HSE06 hybrid DFT run on CaV0.625Sn0.375O3 (space group Pnma), random alloy finished: calculated bandgap = 2.33 eV
r2SCAN+rVV10 shifted to the HSE06 gap run on vanadium oxytrifluoride (VOF3) (space group P1) finished: refractive index (589 nm, 44° from c) = 1.80, 589 nm refractive index along an indicatrix axis inclined at 35° to b = 1.89, index of refraction at 34° to the a-axis for a wavelength of 589 nm = 1.99
r2SCAN+rVV10 run on SnK2SbH (space group P21/m) finished: main component Vzz of the EFG tensor at H = 0.65 ×10²¹ V/m², H-site field-gradient asymmetry parameter = 0.13, H quadrupolar coupling constant CQ (absolute value) = 0.045 MHz, highest NQR transition frequency for H = 0.035 MHz
r2SCAN meta-GGA run on Ag2Mg2La (space group I4/mmm) finished: imaginary part of the dielectric constant due to interband transitions at 3 eV = 6.0, imaginary part of the dielectric constant due to interband transitions at 5 eV = 3.6
r2SCAN+rVV10 run on scandium dodecaboride (110) grown on Mo3B2(110) finished: work of separation per unit area = 5.09 J/m^2, shortest nearest-neighbour distance across the interface = 2.19 angstrom, work function of ScB12 minus that of Mo3B2 = -0.05 eV
r2SCAN meta-GGA run on Er5Pd2Cu2 (space group I4/mmm), (110) surface finished: workfunction = 3.24 eV
r2SCAN+rVV10 run on monoclinic HZO(001) [ferroelectric hafnia (100)] grown on SrZn2As2(0001) finished: work of separation per unit area = 0.55 J/m^2, shortest nearest-neighbour distance across the interface = 2.09 angstrom, interface dipole = -0.66 eV
r2SCAN with HSE06 band edges run on calcium titanium silicate (CaTiSiO5) (space group C2/c), Si-on-Ti antisite defect finished: PL FWHM (300 K, electron capture, initial charge +1) = 0.81 eV